Simulation summary

AsClF4 [Imm2, orthorhombic]
functional: r2SCAN+rVV10
average electron effective mass: 1.08 m₀

GaMoO3 [C2/m]
functional: r2SCAN+U
net spin moment: 0.00 μB/atom

YNiC2 [Amm2]
functional: GGA-PBEsol
DOS near EF (about ±0.2 eV): 0.312 states/eV per atom
average Fermi velocity: 3.581 10⁵ m/s
polarization-averaged intraband plasma energy: 3.115 eV
ρ × λ (directional average): 20.71 10⁻¹⁶ Ω m²

Rb2Sn2O3 [C2/c, monoclinic]
functional: r2SCAN+rVV10, averaged at 300 K
average hole effective mass: 0.28 m₀

Ti2AgLi [P4mm, tetragonal]
functional: GGA-PBE
cell length a: 2.893 Å
lattice parameter c: 8.327 Å

As3POS5 [P21/m, monoclinic]
functional: r2SCAN+D4
ΔEf: -0.42 eV/atom

Mg2BeAs2 [I-42d]
functional: r2SCAN+rVV10
theoretical density: 3.39 g/cm^3
ΔE vs. competing phases: 80 meV atom⁻¹
cohesive energy: 3.26 eV/atom

Li5NdB16O28 [P1, triclinic]
functional: r²SCAN
remark: 4f moments left out
net spin moment: 0.00 μB/atom

RuAgRh2 [P3m1]
functional: GGA-PBE
DOS near EF (about ±0.2 eV): 1.431 states/eV per atom
average Fermi velocity: 2.836 10⁵ m/s

ordered SnS0.5Se1.5 [Pm, monoclinic], atomically thin sheet, 2-layer stack
functional: PET-MAD-S 1.6+D3(BJ) (machine-learned potential)
cleavage energy Ecl: 0.31 J/m^2

rock salt NbC [Fm-3m, cubic], +1.6% (111) biaxial strain
functional: AM05
calculated bandgap energy: 0.00 eV
lab value: unstrained NbC (NaCl type, Fm-3m): band gap = 0 eV (a metal, no gap)

Mn2CrSe3 [P63/mcm, hexagonal], double counting: following, kelvin: 600
functional: PBEsol+DMFT at 600 K, paramagnetic
DMFT bandgap Eg in the PM phase: 0.0 eV
max. long-lived local moment mz (DMFT, PM phase): 4.7 μ_B
largest DMFT instantaneous on-site magnetic moment (z component): 4.75 μ_B

TiWRuC [P-6m2, hexagonal], fixed HfWRuC cell
functional: r²SCAN
calculated bandgap energy: 0.00 eV

Na2CuF4 [P21/c, monoclinic], neutral point defect O(i), simulation box of 28 atoms
functional: GGA-PBEsol
largest atomic shift in the host crystal: 1.772 Å

Hf2TaC2N [P-3m1, trigonal]
functional: PET-OMAD-S (machine-learned potential)
remark: without LO-TO splitting
ω_max(Γ): 665 1/cm

MgCu2 [P6/mmm, hexagonal]
functional: r²SCAN
ρ × λ (directional average): 7.345 10⁻¹⁶ Ω m²
resistivity–mean free path product in the basal plane: 7.366 10⁻¹⁶ Ω m²
ρλ along the c-axis: 7.303 10⁻¹⁶ Ω m²
Poisson's ratio from the Hill-averaged bulk and shear moduli: 0.309
polycrystalline longitudinal sound velocity: 4.959 km/s
transverse sound velocity vt of the polycrystalline aggregate: 2.608 km/s

Li4PtAg [P-3m1, trigonal]
functional: phonons alone in r2SCAN, at 300 K
mean free path of conduction electrons at 300 K with the r2SCAN meta-GGA: 13.7 nm

K3Mn3Br4Cl8 [P-1, triclinic]
functional: GGA-PBE
maximum magnetic moment on an individual atom: 3.49 μ_B
saturation magnetisation μ_0M_s: 0.25 T
energy of the lowest non-ferromagnetic order relative to the ferromagnetic state: 8 meV per magnetic atom

NbCoCuAl [P4mm, tetragonal]
functional: GGA-PBEsol
DOS near EF (about ±0.2 eV): 0.618 states/eV per atom
average Fermi velocity: 3.634 10⁵ m/s
Voigt–Reuss–Hill shear modulus: 86.00 GPa
VRH Young's modulus: 222.7 GPa
elastic stiffness coefficient c11: 262.4 GPa
elastic stiffness coefficient c12: 144.1 GPa

NaAcO2 [R-3m, rhombohedral]
functional: r²SCAN
remark: without LO-TO splitting
ω_max(Γ): 400 1/cm

ordered SrI0.5Cl1.5 [R3m, rhombohedral]
functional: r2SCAN+rVV10
calculated minimum vertical gap between the valence and conduction bands: 5.18 eV

CeRu2P2 [I4/mmm]
functional: r²SCAN
shear modulus μ: 101.7 GPa
Young's modulus: 246 GPa

B1 MgS
functional: MS2
average electron effective mass: 0.35 m₀

CsAuO2 [Immm, orthorhombic]
functional: r²SCAN
theoretical density: 6.08 g/cm^3
ΔE vs. competing phases: 5 meV atom⁻¹
cohesive energy: 3.34 eV/atom

ordered In0.25Ga0.75P0.5Sb0.5 [R3m, rhombohedral]
functional: GGA-PBE
average volume per atom: 26.8 Å3/atom

rock salt MgSe [Fm-3m, cubic]
functional: PBEsol on HSE06 bands+SOC
isotropic average of the electron mobility at T = 300 K: 145.7 cm²/Vs
one-third of the trace of the hole mobility tensor at 300 K: 23.80 cm²/Vs

BaMg3In [I4mm, tetragonal]
functional: r²SCAN
calculated bandgap energy: 0.00 eV

Na2Lu2FeO5 [P1, triclinic]
functional: r2SCAN+U
ΔEf: -2.78 eV/atom

Hf2NbN3 [P-3m1]
functional: WC
remark: doubtful: it includes the strain energy of another functional's geometry
ΔEf: -1.65 eV/atom

GaNbO4 [C2/m, monoclinic]
functional: r2SCAN+rVV10
theoretical density: 5.07 g/cm^3
ΔE vs. competing phases: 21 meV atom⁻¹
cohesive energy: 6.14 eV/atom

LiCu4Al [F-43m]
functional: r²SCAN
theoretical density: 6.13 g/cm^3
cohesive energy: 3.54 eV/atom
density of states at the Fermi energy: 0.406 per eV per atom

Ca3BN3 [P4/mmm, tetragonal], -2.4% (001) biaxial strain
functional: GGA-PBEsol
lowest optical phonon frequency at Γ (imaginary shown as negative): 104.8 1/cm